We ran DFT (r2SCAN) on Sr₂Cu(OH)₆ [P2₁/c] and found that its S_vib(50 K) is 18 J/(mol K), its S_vib(100 K) is 66 J/(mol K), its S_vib(200 K) is 165 J/(mol K), its S_vib(298 K) is 246 J/(mol K), its S_vib(600 K) is 428 J/(mol K) and its S_vib(1000 K) is 582 J/(mol K).
We ran r2SCAN+rVV10 on Ca3SnTe4 [P4/mmm] and found that its S_vib(50 K) is 56.0 J/(mol K), its S_vib(100 K) is 146.4 J/(mol K), its S_vib(200 K) is 267.2 J/(mol K), its S_vib(298 K) is 344.0 J/(mol K), its S_vib(600 K) is 480.8 J/(mol K) and its S_vib(1000 K) is 582.4 J/(mol K).
We ran DFT (r2SCAN) on CaScRuO₆ [P3̄1c] and found that its S_vib(50 K) is 12.6 J/(mol K), its S_vib(100 K) is 44.1 J/(mol K), its S_vib(200 K) is 115.2 J/(mol K), its S_vib(298 K) is 177.3 J/(mol K), its S_vib(600 K) is 313.2 J/(mol K) and its S_vib(1000 K) is 423.0 J/(mol K).
When Sr₃GaP₃ [Cmce] is calculated with r2SCAN+rVV10, the S_vib(50 K) is 25.2 J/(mol K), the S_vib(100 K) is 81.9 J/(mol K), the S_vib(200 K) is 174.3 J/(mol K), the S_vib(298 K) is 238.0 J/(mol K), the S_vib(600 K) is 355.6 J/(mol K) and the S_vib(1000 K) is 443.8 J/(mol K).
We ran DFT (r2SCAN) on Cu₂HgGeSe₂S₂ [C2] and found that its S_vib(50 K) is 49.6 J/(mol K), its S_vib(100 K) is 118.4 J/(mol K), its S_vib(200 K) is 224.8 J/(mol K), its S_vib(298 K) is 296.8 J/(mol K), its S_vib(600 K) is 431.2 J/(mol K) and its S_vib(1000 K) is 532.0 J/(mol K).
When SnSiO₃ [R3̄] is calculated with r2SCAN+rVV10, the S_vib(50 K) is 6.0 J/(mol K), the S_vib(100 K) is 19.5 J/(mol K), the S_vib(200 K) is 49.5 J/(mol K), the S_vib(298 K) is 78.0 J/(mol K), the S_vib(600 K) is 147.0 J/(mol K) and the S_vib(1000 K) is 206.0 J/(mol K).
We ran DFT (r2SCAN) on Nd₃WO₆(BO₃) [P6₃] and found that its S_vib(50 K) is 21 J/(mol K), its S_vib(100 K) is 74 J/(mol K), its S_vib(200 K) is 185 J/(mol K), its S_vib(298 K) is 276 J/(mol K), its S_vib(600 K) is 479 J/(mol K) and its S_vib(1000 K) is 645 J/(mol K).
We ran DFT (r2SCAN) on PaPt₅ [F4̄3m] and found that its S_vib(50 K) is 55.8 J/(mol K), its S_vib(100 K) is 126.0 J/(mol K), its S_vib(200 K) is 217.2 J/(mol K), its S_vib(298 K) is 274.2 J/(mol K), its S_vib(600 K) is 377.4 J/(mol K) and its S_vib(1000 K) is 453.6 J/(mol K).
When CaMg₂N₂ [P3̄m1] is calculated with DFT (r2SCAN), the S_vib(50 K) is 2.5 J/(mol K), the S_vib(100 K) is 14.5 J/(mol K), the S_vib(200 K) is 51.5 J/(mol K), the S_vib(298 K) is 86.5 J/(mol K), the S_vib(600 K) is 162.5 J/(mol K) and the S_vib(1000 K) is 223.5 J/(mol K).
When NiUO₄ [Imma] is calculated with r2SCAN+U, the S_vib(50 K) is 9.0 J/(mol K), the S_vib(100 K) is 32.4 J/(mol K), the S_vib(200 K) is 85.2 J/(mol K), the S_vib(298 K) is 129.0 J/(mol K), the S_vib(600 K) is 220.8 J/(mol K) and the S_vib(1000 K) is 294.0 J/(mol K).
We ran r2SCAN+rVV10 on Au(AsF6)2 [P-1] and found that its S_vib(50 K) is 52 J/(mol K), its S_vib(100 K) is 126 J/(mol K), its S_vib(200 K) is 256 J/(mol K), its S_vib(298 K) is 363 J/(mol K), its S_vib(600 K) is 590 J/(mol K) and its S_vib(1000 K) is 771 J/(mol K).
We ran DFT (r2SCAN) on Bi₂OS₂ [Cmc2₁] and found that its S_vib(50 K) is 30.0 J/(mol K), its S_vib(100 K) is 71.0 J/(mol K), its S_vib(200 K) is 135.0 J/(mol K), its S_vib(298 K) is 179.0 J/(mol K), its S_vib(600 K) is 262.5 J/(mol K) and its S_vib(1000 K) is 325.5 J/(mol K).
When Ba3Sr2CaTe6 [C2/m] is calculated with r2SCAN+rVV10, the S_vib(50 K) is 103 J/(mol K), the S_vib(100 K) is 254 J/(mol K), the S_vib(200 K) is 444 J/(mol K), the S_vib(298 K) is 560 J/(mol K), the S_vib(600 K) is 768 J/(mol K) and the S_vib(1000 K) is 920 J/(mol K).
When SrCo2V2O8 [I41cd] is calculated with r2SCAN+U, the S_vib(50 K) is 18 J/(mol K), the S_vib(100 K) is 69 J/(mol K), the S_vib(200 K) is 177 J/(mol K), the S_vib(298 K) is 266 J/(mol K), the S_vib(600 K) is 458 J/(mol K) and the S_vib(1000 K) is 615 J/(mol K).
When α-Cu₂As₂O₇ is calculated with DFT (r2SCAN), the S_vib(50 K) is 21 J/(mol K), the S_vib(100 K) is 66 J/(mol K), the S_vib(200 K) is 155 J/(mol K), the S_vib(298 K) is 229 J/(mol K), the S_vib(600 K) is 388 J/(mol K) and the S_vib(1000 K) is 519 J/(mol K).
When Hg₂SnSe₄ [I4̄] is calculated with r2SCAN+rVV10, the S_vib(50 K) is 70.7 J/(mol K), the S_vib(100 K) is 147.0 J/(mol K), the S_vib(200 K) is 251.3 J/(mol K), the S_vib(298 K) is 317.1 J/(mol K), the S_vib(600 K) is 436.8 J/(mol K) and the S_vib(1000 K) is 525.7 J/(mol K).
When BaAl₂S₄ [I422] is calculated with r2SCAN+rVV10, the S_vib(50 K) is 21.7 J/(mol K), the S_vib(100 K) is 64.4 J/(mol K), the S_vib(200 K) is 138.6 J/(mol K), the S_vib(298 K) is 195.3 J/(mol K), the S_vib(600 K) is 307.3 J/(mol K) and the S_vib(1000 K) is 394.8 J/(mol K).
We ran DFT (r2SCAN) on HfNi₅ [F4̄3m] and found that its S_vib(50 K) is 14.4 J/(mol K), its S_vib(100 K) is 57.0 J/(mol K), its S_vib(200 K) is 132.6 J/(mol K), its S_vib(298 K) is 186.0 J/(mol K), its S_vib(600 K) is 286.2 J/(mol K) and its S_vib(1000 K) is 361.8 J/(mol K).
When CoSnO₃ [R3̄] is calculated with r2SCAN+U, the S_vib(50 K) is 4.5 J/(mol K), the S_vib(100 K) is 20.5 J/(mol K), the S_vib(200 K) is 59.5 J/(mol K), the S_vib(298 K) is 94.0 J/(mol K), the S_vib(600 K) is 169.5 J/(mol K) and the S_vib(1000 K) is 230.5 J/(mol K).
When Y₄ZrN₅ [I4/m] is calculated with DFT (r2SCAN), the S_vib(50 K) is 8 J/(mol K), the S_vib(100 K) is 43 J/(mol K), the S_vib(200 K) is 129 J/(mol K), the S_vib(298 K) is 204 J/(mol K), the S_vib(600 K) is 360 J/(mol K) and the S_vib(1000 K) is 483 J/(mol K).
We ran r2SCAN+U on MgInCrO₄ [P4₁22] and found that its S_vib(50 K) is 4.9 J/(mol K), its S_vib(100 K) is 21.0 J/(mol K), its S_vib(200 K) is 68.6 J/(mol K), its S_vib(298 K) is 114.1 J/(mol K), its S_vib(600 K) is 218.4 J/(mol K) and its S_vib(1000 K) is 303.1 J/(mol K).
We ran DFT (r2SCAN) on La₆CrGe₂S₁₄ [P1] and found that its S_vib(50 K) is 74 J/(mol K), its S_vib(100 K) is 237 J/(mol K), its S_vib(200 K) is 522 J/(mol K), its S_vib(298 K) is 722 J/(mol K), its S_vib(600 K) is 1106 J/(mol K) and its S_vib(1000 K) is 1394 J/(mol K).
We ran DFT (r2SCAN) on Rb₃Al₂(PO₄)₃ [Cmc2₁] and found that its S_vib(50 K) is 64 J/(mol K), its S_vib(100 K) is 160 J/(mol K), its S_vib(200 K) is 314 J/(mol K), its S_vib(298 K) is 436 J/(mol K), its S_vib(600 K) is 706 J/(mol K) and its S_vib(1000 K) is 938 J/(mol K).
We ran DFT (r2SCAN) on Li₃GaN₂ [Ia3̄] and found that its S_vib(50 K) is 1.8 J/(mol K), its S_vib(100 K) is 11.4 J/(mol K), its S_vib(200 K) is 45.6 J/(mol K), its S_vib(298 K) is 81.6 J/(mol K), its S_vib(600 K) is 168.0 J/(mol K) and its S_vib(1000 K) is 240.0 J/(mol K).